Simulation summary

r2SCAN meta-GGA run on LaPt₃P (lanthanum platinum phosphide) (I4mm) finished: ε_1 at 633 nm = -0.84, ε″(633 nm) = 11
r2SCAN meta-GGA run on Ti₄C₂PS (P6̄m2) finished: ε_1 at 633 nm = 3.6, ε″(633 nm) = 19
r2SCAN meta-GGA run on intermetallic Ta₃Mn₂Rh (P4/mmm) finished: ε_1 at 633 nm = 10, ε″(633 nm) = 28
r2SCAN+rVV10 run on intermetallic Mg₆IrBi₂ (Immm) finished: ε_1 at 633 nm = 7.7, ε″(633 nm) = 6.2
r2SCAN+rVV10 run on BaIn₂As (barium indium arsenide) (P4mm) finished: ε_1 at 633 nm = 9.8, ε″(633 nm) = 15
r2SCAN meta-GGA run on CaPdAlSi₂ (calcium palladium aluminum silicide) (I4̄m2) finished: ε_1 at 633 nm = 5.6, ε″(633 nm) = 18
r2SCAN meta-GGA run on intermetallic NiPd₄Zn₃ (P4/mmm) finished: ε_1 at 633 nm = -5.3, ε″(633 nm) = 19
r2SCAN meta-GGA run on intermetallic Ca₂Pd₄Sn₃Bi (P4̄m2) finished: ε_1 at 633 nm = -9.8, ε″(633 nm) = 8.9